Calculated properties

When NaGaTe3 (space group Pnma) (temperature: 600, bands: hse06, carriers: electrons, doping: 19) is calculated with AMSET without the carriers' screening of phonons (r2SCAN's bands fitted to HSE06's, with spin-orbit coupling), the Seebeck coefficient with 10¹⁹ electrons per cm³ at 600 K by AMSET is -358 μV/K, the peak power factor with electrons at 600 K by AMSET is 8.4 μW/(cm K²), the peak power factor with electrons at 600 K by AMSET along the best axis is 18.1 μW/(cm K²), the ratio of the best axis's peak power factor with electrons at 600 K by AMSET to the worst axis's at that doping is 19.9 and the peak figure of merit with electrons at 600 K for an assumed lattice is 0.40.